First-principles data

Q: What does HSE06 with spin–orbit coupling give for electrons in MgAl2O4 spinel (Fd-3m)?
A: The maximum S²σ/τ at 300 K is 2.6 ×10¹⁰ W/(m K² s), the maximum S²σ/τ at 600 K is 7.2 ×10¹⁰ W/(m K² s) and the maximum S²σ/τ at 900 K is 13 ×10¹⁰ W/(m K² s).

Q: What does DFT (r2SCAN) give for Ti7Bi3 (C2/m)?
A: The (ρλ)_max (worst transport axis) is 39.8 ×10⁻¹⁶ Ω m².